Crystal & Space group & Theory & Result \\
\hline
ZnSiSb2 & P3m1 & DFT (LDA) & unit cell volume (4 atoms) 108.0 Å³ \\
SnO & Pmn2_1 & rev-vdW-DF2 & unit cell volume 76.20 Å³; number of atoms in the cell 4; volume per atom 19.05 Å³ \\